We ran r²SCAN+U+rVV10 on cadmium manganese tin chloride (CdMnSnCl6) (P-31c) and found that its electron effective mass m_n* (density of states) is 2.5 mₑ, its 300 K effective density of conduction-band states N_C is 9.9e+19 cm^-3, its CB1–CB2 separation within the CBM spin channel is 0.10 eV, its valence-band hole effective mass is 1.1 mₑ, its DOS effective mass m*_DOS (holes) is 1.7 mₑ and its effective valence band density of states (300 K) is 5.5e+19 cm^-3.

When PdCrSbO6 (P42nm) is calculated with r²SCAN+U, the bulk modulus divided by modulus of rigidity is 2.48, the speed of longitudinal sound waves is 7.29 km s⁻¹, the shear wave velocity is 3.73 km s⁻¹, the Debye sound velocity v_D is 4.18 km s⁻¹, the T_Debye is 564 K and the minimal lattice thermal conductivity (k_min) is 1.7 W/mK.

We ran DFT (r2SCAN) on Sc2Ni2Bi (P4/mbm) and found that its heat of formation is -0.49 eV per atom.

We ran DFT (r2SCAN) on the (10-16) facet of Fe-Ni compound Fe7Ni2 (P-3m1) and found that its work function is 4.20 eV.

When n-type carriers in strontium tin selenide (Sr3SnSe4) (P4/mmm) is calculated with r²SCAN+SOC (remark: The undoped crystal's own electrons and holes change the coefficient by 10 μV/K or more up to 10¹⁸ per cm³ at 900 K, and the second set's often at heavier doping and lower temperature too. Those values hang on the gap, and on giving electrons and holes the same relaxation time. r2SCAN usually makes a gap too narrow. HSE06 gives these bands a gap of 0.96 eV), the maximum PF/τ at 300 K is 8.4 ×10¹⁰ W/(m K² s), the maximum PF/τ at 600 K is 21 ×10¹⁰ W/(m K² s) and the maximum PF/τ at 900 K is 45 ×10¹⁰ W/(m K² s).

We ran DFT (r2SCAN) on PuP4O12 (P-1) and found that its energy above the hull (EAH) is 0.0 meV per atom, its cohesive energy E_c is 5.53 eV per atom, its theoretical density is 4.19 g/cm3 and its formation energy with SOC is -2.545 eV per atom.

We ran DD-RSH-CAM on lithium on the cadmium site in Cd3SiO5 (P4/nmm) (Wyck. 4d, x/a = 0, y/b = 0, z/c = 0) (remark: further charges may be stable) and found that its (0/-) defect level above the top of the valence band is 2.09 eV and its (0/-) defect level below the bottom of the conduction band is 1.64 eV.

When RbAu2SbSe4 (I222) is calculated with r²SCAN+SOC, the spin splitting of the valence band is 45 meV, the spin-splitting coefficient α_VB is 0.30 eV Å, the conduction-band spin splitting Δ_c is 7 meV and the spin-splitting coefficient α_CB is 0.18 eV Å.

When fluorine on the oxygen site in BaAs2O6 (C2/c) (Wyckoff position 8f (0.18, 0.38, 0.04), at the chemical potential limit most favorable to the defect) is calculated with r²SCAN with HSE06 band edges, the formation energy ΔE_f with the Fermi level at the center of the bandgap is 0.57 eV.

We ran DFT (PBEsol) on Al3P2Sb (Cm) and found that its frequency of the lowest Γ-point optical mode (negative values denote imaginary frequencies) is 51.58 cm-1.

We ran DFT (r2SCAN) on the Y-Mg-Ag compound Y5Mg4Ag (P4/mmm) and found that its bulk modulus B_0 is 48 GPa.

When the La-Ga-Al-Sn compound La2GaAl2Sn (P-6m2) (P-6m2 ordering, 25% unlike pairs) is calculated with DFT (r2SCAN), the volume is 25.7 Å3/atom.

We ran DFT (r2SCAN) on magnesium zinc sulfide (MgZnS2) (P-4m2) and found that its energy above the hull (EAH) is 31 meV per atom, its cohesive energy E_c is 3.57 eV per atom and its theoretical density is 3.03 g/cm3.

When SbSiSe3 (R-3) is calculated with r²SCAN+SOC (remark: The undoped crystal's own electrons and holes change the coefficient by 10 μV/K or more up to 10¹⁹ per cm³ at 900 K, and the second set's often at heavier doping and lower temperature too. Those values hang on the gap, and on giving electrons and holes the same relaxation time. r2SCAN usually makes a gap too narrow. HSE06 gives these bands a gap of 0.89 eV), the Seebeck coefficient α at 600 K without doping is -249 μV K⁻¹ and the Seebeck coefficient α at 900 K without doping is -106 μV K⁻¹.

We ran r²SCAN+rVV10 on La4Ir2Au (R-3m) and found that its nearest-neighbour bond length d(La–Ir) is 2.84 Å and its nearest-neighbour bond length d(La–Au) is 3.15 Å.

We ran r²SCAN+rVV10 on Sr4OCl6 (P63mc) and found that its average electron effective mass is 0.41 mₑ.

When barium copper phosphide (BaCu2P2) (I4/mmm) is calculated with DFT (r2SCAN), the CIELAB lightness is 72, the a* is 1, the CIELAB yellow-blue coordinate b* is 1 and the chroma (C*_ab) is 2.

We ran DFT (r2SCAN) on La4Pd12Ge (Im-3m) (remark: metallic, and in good metals electrons carry most of the heat) and found that its bulk modulus divided by modulus of rigidity is 5.08, its speed of longitudinal sound waves is 3.95 km s⁻¹, its shear wave velocity is 1.56 km s⁻¹, its Debye sound velocity v_D is 1.77 km s⁻¹, its T_Debye is 198 K and its minimal lattice thermal conductivity (k_min) is 0.56 W/mK.

We ran r²SCAN+rVV10 on chalcopyrite AgInTe2(110) with a cubic YH2(110) overlayer (remark: this method failed a lab check: work of separation) and found that its interfacial work of separation is 1.11 J m-2.

When chromium iridium fluoride (CrIrF6) (R-3) is calculated with r²SCAN+U, the stiffness matrix element C11 is 93.6 GPa, the stiffness matrix element C12 is 12.9 GPa, the stiffness matrix element C13 is 48.9 GPa, the stiffness matrix element C33 is 106 GPa, the stiffness matrix element C44 is 65.0 GPa and the stiffness matrix element C14 is -31.3 GPa.

When C9H10O4 (P21) is calculated with r²SCAN+rVV10, the b-axis electron effective mass is 3.4 mₑ, the effective electron mass at 10° to the a* axis is 15 mₑ and the electron effective mass m_e* at 10° from c is 21 mₑ.

We ran revPBE0 on CdB2TiO6 (R-3) and found that its calculated minimum direct band gap is 5.412 eV, its shear modulus (VRH average) is 64.58 GPa, its VRH-averaged elastic modulus E is 168.4 GPa, its elastic constant C11 is 319.2 GPa, its elastic constant C12 is 111.0 GPa and its elastic constant C13 is 87.43 GPa.

When the Mn-Fe-Pd compound MnFe3Pd12 (P4/mmm) is calculated with DFT (r2SCAN), the manganese site moment is 4.15 μ_B.

We ran DFT (r2SCAN) on delafossite-type NdCuO2 and found that its electric field gradient V_zz at Cu is -9.28 ×10²¹ V/m², its asymmetry parameter η of the Cu EFG tensor is 0.00, its Cu quadrupolar coupling constant C_Q (absolute value) is 49.3 MHz, its highest-frequency Cu NQR line is 24.7 MHz, its electric field gradient V_zz at O is 4.88 ×10²¹ V/m² and its asymmetry parameter η of the O EFG tensor is 0.00.

When BaAgBi (P63/mmc) is calculated with r²SCAN+rVV10, the 1D u_rms(Ba) at 0 K is 0.042 Å, the 1D u_rms(Ag) at 0 K is 0.047 Å and the 1D u_rms(Bi) at 0 K is 0.037 Å.

When cesium sodium iodide (CsNa2I3) (P-3m1) is calculated with DFT (PBEsol), the heat of formation is -1.48 eV per atom.

When LiUS2 (R-3m) is calculated with DFT (r2SCAN), the nearest-neighbour bond length d(Li–S) is 2.73 Å and the nearest-neighbour bond length d(U–S) is 2.79 Å.

We ran HSE06+D3 on an atomically thin sheet of Li2SeI6 (R-3) (3 ML) and found that its calculated bandgap energy is 2.55 eV.

We ran DFT (r2SCAN) on Ni5Rh4Zn (C2/m) and found that its μ_0M_s is 0.67 T and its spin polarization ratio at the Fermi level is -55 %.

When the Fe-Ni-Pd compound Fe2Ni5Pd5 (C2/m) is calculated with DFT (r2SCAN), the nearest-neighbour bond length d(Fe–Ni) is 2.53 Å, the nearest-neighbour bond length d(Ni–Pd) is 2.55 Å and the nearest-neighbour bond length d(Fe–Pd) is 2.57 Å.

We ran HSE06+D3 on Ta2NbTeI7 (Cm) and found that its heat of formation is -0.58 eV per atom.

When n-type carriers in tantalum rhodium germanide (TaRhGe) (Pnma) is calculated with r²SCAN+SOC (remark: The undoped crystal's own electrons and holes change the coefficient by 10 μV/K or more up to 10²⁰ per cm³ at 300 K, up to 10²¹ at 600 K and up to 10²¹ at 900 K, and the second set's often at heavier doping and lower temperature too. Those values, of which some even have their sign reversed, hang on the overlap, and on giving electrons and holes the same relaxation time. HSE06 gives these bands no gap), the thermopower at 600 K for a doping level of 1e+18 cm⁻³ is 11 μV K⁻¹, the thermopower at 600 K for a doping level of 1e+19 cm⁻³ is 11 μV K⁻¹, the thermopower at 600 K for a doping level of 1e+20 cm⁻³ is 8 μV K⁻¹ and the thermopower at 600 K for a doping level of 1e+21 cm⁻³ is -24 μV K⁻¹.